tetragonal KTiNi5As2 in P4/mmm was studied in DFT (r2SCAN), where its shear modulus equals 40.6 GPa and its Young's modulus equals 103 GPa. tetragonal Bi2VO5 in I4mm was studied in r2SCAN+U+rVV10, where its theoretical least direct gap equals 1.64 eV. trigonal Sc3Rh2Ir in P-3m1 was studied in DFT (r2SCAN), where its phonon-limited resistivity at 300 K along the best direction in r2SCAN equals 4.08 μΩ cm, its ratio of the highest to the lowest resistivity by direction in r2SCAN equals 1.02, its phonon-limited resistivity at 77 K by Ziman's formula in r2SCAN equals 0.58 μΩ cm, its rise of the phonon-limited resistivity with temperature at 300 K in r2SCAN equals 0.37 % per K, its Drude lifetime of the electrons at 300 K equals 67.7 fs and its plasma energy in r2SCAN equals 4.19 eV. Within DFT (r2SCAN), Au in Fm-3m is found to have a density of states within about 0.4 eV of the Fermi level of 0.290 states/eV per atom.